{"compound": "body-centered cubic W(110)/cubic InP(110) interface", "method": "r2SCAN+rVV10", "remark": "this method failed a lab check: work of separation", "work of separation W_sep [J m⁻²]": 2.71}